Cd₂SnSiAs₄ (I4̄) | BEEF-vdW | volume of the conventional unit cell (16 atoms): 441.5 Å³
SrTiO3 (Imma) | GGA-PBEsol | volume of the conventional unit cell (Z = 4): 236.1 Å³ | volume per atom: 11.81 Å³
La₆Ga₂N (C2/m) | r²SCAN | volume of the conventional unit cell (18 atoms): 515.0 Å³
HgGaO₂ (C2/m) | r²SCAN | volume of the conventional unit cell (Z = 4): 224.3 Å³
Ag₃Pd₅Ni₂ (Pm) | GGA-PBEsol | volume of the conventional unit cell (Z = 1): 144.0 Å³
SnGeS₃Se (Ima2) | PET-OMAD-S (machine-learned potential) | volume of the conventional unit cell: 522.2 Å³ | number of atoms in the cell: 24
TiCo₂Al₅ (P2/m) | GGA-PBEsol | volume of the conventional unit cell: 109.1 Å³ | number of atoms in the cell: 8
huttonite (ThSiO₄) | r2SCAN+rVV10 | volume of the conventional unit cell (Z = 4): 295.7 Å³ | volume per atom: 12.32 Å³
Pt2B (Pnnm) | mBEEF | volume of the conventional unit cell: 76.01 Å³ | number of atoms in the cell: 6
GaAlP2 (R3m) | PBE+D3(BJ) | volume of the conventional unit cell (hexagonal axes, 12 atoms): 246.5 Å³
MgCdCu (P4/nmm) | r2SCAN+SOC | volume of the conventional unit cell (6 atoms): 104.0 Å³ | volume per atom: 17.33 Å³
MnZnTe2 (R-3m) | GGA-PBEsol | volume of the conventional unit cell (hexagonal axes, Z = 3): 265.4 Å³
Li₂FeVO₄ (Pm) | r²SCAN | volume of the conventional unit cell (Z = 1): 87.36 Å³ | volume per atom: 10.92 Å³
Ca2PdPt3 (R-3m) | HSE | volume of the conventional unit cell (hexagonal axes, 18 atoms): 337.8 Å³ | volume per atom: 18.76 Å³
orthorhombic Ca₂Ge | r²SCAN | volume of the conventional unit cell (Z = 4): 333.5 Å³ | volume per atom: 27.79 Å³
Cs₂In₃ (I4/mmm) | PET-OMat-S (machine-learned potential) | volume of the conventional unit cell (Z = 4): 881.6 Å³ | volume per atom: 44.08 Å³
InAl₅P₆ (C222) | GGA-PBEsol | volume of the conventional unit cell (Z = 2): 508.3 Å³
Ba₃Au₂Zn₂As₄ (C2/m) | GGA-PBEsol | volume of the conventional unit cell (Z = 2): 558.8 Å³
PbSn5Se6 (C2/m) | HISS | volume of the conventional unit cell (24 atoms): 653.2 Å³ | volume per atom: 27.22 Å³
NaCuSnTe2 (Pnma) | r2SCAN+rVV10 | volume of the conventional unit cell (20 atoms): 545.6 Å³ | volume per atom: 27.28 Å³
Ho₂SiO₄Se (Pbcm) | r²SCAN | volume of the conventional unit cell: 441.3 Å³ | number of atoms in the cell: 32
YZrPd₆ (P4/mmm) | r²SCAN | volume of the conventional unit cell: 132.3 Å³ | number of atoms in the cell: 8
SrHfBiN (P4/nmm) | HSE | volume of the conventional unit cell: 208.7 Å³ | number of formula units Z: 2 | volume per atom: 26.09 Å³
La₅P₄S (I4/mmm) | r2SCAN+rVV10 | volume of the conventional unit cell (Z = 2): 543.4 Å³